First-principles data

Crystal  Space group  System  Theory  HSE06 3D percolation barrier for interstitial H migration [eV]
lithium gallium oxide (LiGaO2)  I-42d  ion: H, by: interstitial, directions: 3  HSE06 (on a learned potential's structures, which DFT didn't relax again where its forces were small, with any size correction from that potential's own relaxations, and in HSE06's lattice)  0.35